Computed values

P₂Te₂O₉ in Cc, T = 300 K by r2SCAN -> lattice thermal conductivity along the a axis 3.2 W/m·K, LTC along the b-axis 2.1 W/m·K, phonon thermal conductivity parallel to c 2.3 W/m·K